Sm3NS3 (No. 62) by r²SCAN -> energy separation ΔE to the next valence band 0.00 eV
B2PAs (I-42d), -3% uniaxial strain along [110] by r²SCAN+D3(BJ) (remark: doubtful) -> average high-frequency dielectric constant 9.098, mean long-wavelength refractive index 3.016
Fe4NiAu2 (No. 139) by r²SCAN (remark: the magnetic order is undecided) -> largest atomic magnetic moment 3.05 μ_B, saturation magnetic polarisation J_s 1.56 T, magnitude of the spin polarization at the Fermi level 65 %, E(lowest non-FM order) − E(FM) 4 meV per magnetic atom
rhombohedral RbLaO2(10-14)/cubic GaAs(110) interface by r²SCAN+rVV10 -> interface separation energy 0.567 J/m2, smallest cross-interface atomic separation 1.83 Å, interfacial dipole energy -2.10 eV
Pt3Ni5 (No. 160), (11-20) slab, 4.0 Å film by GGA-PBEsol -> work function 4.96 eV
ZnBe3Te4 (No. 215), Be vacancy defect (Vac_Be) by HSE -> (-1/0) acceptor level above the valence band 0.38 eV, (-1/0) acceptor level below the conduction band 2.33 eV, (-2/-1) double acceptor level above the valence band 0.70 eV, (-2/-1) double acceptor level below the conduction band 2.01 eV
Cmc21 Al4CO4(010) on Ibam SiSe2(010) by r²SCAN+rVV10 -> interface separation energy 0.238 J/m2, smallest cross-interface atomic separation 2.64 Å, interfacial dipole energy 0.656 eV
Pt3Te2 (No. 155) by r²SCAN -> rigidity modulus 38 GPa, modulus of elasticity 102 GPa
Na3RhF6 (Fm-3m) by r²SCAN+rVV10 -> E_f -2.49 eV atom⁻¹
Ca2BiF (No. 129) by GGA-PBEsol -> Debye temperature from elastic wave velocities 256.5 K
Tl3CdNi2F9 (No. 164) by HSE -> calculated lowest direct bandgap 4.80 eV, calculated band gap including spin-orbit coupling 4.56 eV
Ti3Cu2Au (P4mm) by r²SCAN -> volume dependence of the magnetic moment, ∂ln m/∂ln V 1.93
Cs4Zn2PbSn (No. 38) by r²SCAN -> distance to the convex hull 0.0 meV/atom, cohesive energy 1.71 eV atom⁻¹, density 4.59 g/cm³, formation energy per atom including spin-orbit coupling -0.248 eV atom⁻¹
MgAg2SnTe4 (No. 82) by MACE-MPA-0 (machine-learned potential) -> softest optical mode frequency at q = 0 (negative if unstable) 31.33 cm^-1
Ag3AuS2 (R32) by r²SCAN -> E_f -0.12 eV atom⁻¹
LaCmBr6 (No. 174) by GGA-PBEsol -> E_f -2.08 eV atom⁻¹
Li3CdSi (No. 63) by r²SCAN -> ε′(633 nm) 8.3, imaginary relative permittivity (2nk) at 633 nm 6.9
Tl2ThTeO6 (No. 225) by r²SCAN -> average partial charge on thallium by Bader partitioning 0.75 e, average partial charge on thorium by Bader partitioning 2.80 e, average partial charge on tellurium by Bader partitioning 3.44 e, average partial charge on oxygen by Bader partitioning -1.29 e
Cd3Zn3SeTe5 (No. 10) by r²SCAN -> density of states within about 0.4 eV of the Fermi energy 0.288 states/eV per atom
I4/mmm ZrH2(101) on P42/mnm ZnF2(101) by r²SCAN+rVV10 -> smallest cross-interface atomic separation 2.10 Å, interfacial dipole energy -1.48 eV
ScTlS2 (No. 166) by r²SCAN -> reciprocal of the direction-averaged inverse hole effective mass 0.337 m0
TlMoF6 (No. 12) by r²SCAN+U -> site-projected magnetic moment of Mo 0.53 μ_B
AuSi2 (No. 61) by MACE-MPA-0 (machine-learned potential) -> E_f 0.13 eV atom⁻¹
Cs2HgSiCl6 (No. 225) by r²SCAN -> r²SCAN bandgap excluding SOC 2.34 eV